Mg2CdZnO4 in R-3m | MACE-MPA-0 (machine-learned potential) | unit cell volume (hexagonal axes) 257.2 Å³ | number of formula units Z 3
CoZr2NbS6 in P6_322 | DFT-r2SCAN | unit-cell volume 378.4 Å³ | number of atoms in the cell 20
Ba2HoNbO6 in Fm-3m | r²SCAN0 | unit cell volume (40 atoms) 591.6 Å³ | volume per atom 14.79 Å³
MoSn2 in P6_222 | DFT-PBEsol | unit cell volume (Z = 3) 171.8 Å³
YRh2As2 in P4/nmm | PET-MAD-S 1.6 (machine-learned potential) | volume of the unit cell (Z = 2) 175.7 Å³
CuHgPO4 in C2/m | DFT-r2SCAN | cell volume (Z = 4) 385.8 Å³
CoSc2 in I4/mcm | DFT-r2SCAN | cell volume (12 atoms) 221.5 Å³
Ba2AgAu4As3 in P-4m2 | DFT-r2SCAN | volume of the conventional unit cell 233.5 Å³ | number of atoms in the cell 10